Computed values

monoclinic CuPSe₄ (space group C2/c, #15), electrons as charge carriers by HSE06 + SOC → (S²σ/τ)_max at T = 300 K 18 ×10¹⁰ W/(m K² s), (S²σ/τ)_max at T = 600 K 36 ×10¹⁰ W/(m K² s), (S²σ/τ)_max at T = 900 K 46 ×10¹⁰ W/(m K² s)
monoclinic Y₂CaTe₄ (space group P2/m, #10), hole-type charge carriers by r²SCAN + SOC (remark: The undoped crystal's own electrons and holes change the coefficient by 10 μV/K or more up to 10¹⁹ per cm³ at 900 K, and the second set's often at heavier doping and lower temperature too. Those values hang on the gap, and on giving electrons and holes the same relaxation time. r2SCAN usually makes a gap too narrow. HSE06 gives these bands a gap of 0.90 eV) → (S²σ/τ)_max at T = 300 K 4.2 ×10¹⁰ W/(m K² s), (S²σ/τ)_max at T = 600 K 13 ×10¹⁰ W/(m K² s), (S²σ/τ)_max at T = 900 K 23 ×10¹⁰ W/(m K² s)
triclinic SrGe₂O₅ (space group P1̄, #2), hole-type charge carriers by r²SCAN + SOC → (S²σ/τ)_max at T = 300 K 14 ×10¹⁰ W/(m K² s), (S²σ/τ)_max at T = 600 K 20 ×10¹⁰ W/(m K² s), (S²σ/τ)_max at T = 900 K 21 ×10¹⁰ W/(m K² s)
monoclinic lanthanum dititanate (space group C2/m, #12), hole-type charge carriers by r²SCAN + SOC → (S²σ/τ)_max at T = 300 K 16 ×10¹⁰ W/(m K² s), (S²σ/τ)_max at T = 600 K 23 ×10¹⁰ W/(m K² s), (S²σ/τ)_max at T = 900 K 25 ×10¹⁰ W/(m K² s)
monoclinic ordered Ga₀.₁₂₅Al₀.₈₇₅N (space group Cm, #8), electrons as charge carriers by r²SCAN + SOC → (S²σ/τ)_max at T = 300 K 2.3 ×10¹⁰ W/(m K² s), (S²σ/τ)_max at T = 600 K 6.2 ×10¹⁰ W/(m K² s), (S²σ/τ)_max at T = 900 K 11 ×10¹⁰ W/(m K² s)
triclinic VBa₄N₄ (space group P1̄, #2), electrons as charge carriers by HSE06 + SOC → (S²σ/τ)_max at T = 300 K 11 ×10¹⁰ W/(m K² s), (S²σ/τ)_max at T = 600 K 21 ×10¹⁰ W/(m K² s), (S²σ/τ)_max at T = 900 K 24 ×10¹⁰ W/(m K² s)
orthorhombic sodium tetrachlorogallate (space group P2₁2₁2₁, #19), hole-type charge carriers by HSE06 + SOC (remark: The holes are so heavy that they may hop rather than move in bands, which the calculation assumes) → (S²σ/τ)_max at T = 300 K 5.8 ×10¹⁰ W/(m K² s), (S²σ/τ)_max at T = 600 K 7.7 ×10¹⁰ W/(m K² s), (S²σ/τ)_max at T = 900 K 7.8 ×10¹⁰ W/(m K² s)
tetragonal YTOS (space group I4/mmm, #139), electrons as charge carriers by HSE06 + SOC → (S²σ/τ)_max at T = 300 K 9.7 ×10¹⁰ W/(m K² s), (S²σ/τ)_max at T = 600 K 19 ×10¹⁰ W/(m K² s), (S²σ/τ)_max at T = 900 K 28 ×10¹⁰ W/(m K² s)